DFT results

BiSc₂AsO₆ in R3m / optB88-vdW / conventional cell volume (hexagonal axes): 443.8 Å³ / number of formula units Z: 3
ZnCaRb₂F₆ in Fm3̄m / PBEsol / unit cell volume: 621.8 Å³ / number of formula units Z: 4